First-principles data

compound, space group, system, theory, result
brownmillerite-type Sr2In2O5, -, +1% uniaxial deformation along [001], r2SCAN, longest distance from In to its first shell of neighbours 2.257 Å; mean transverse strain -0.276 %
InB3N3P, Amm2, -, PBEsol, longest distance from In to its first shell of neighbours 2.226 Å